At the DFT (r2SCAN) level, Hf(AsO4)F in C2/m, monoclinic shows a band gap at 300 K in r2SCAN of 4.19 eV.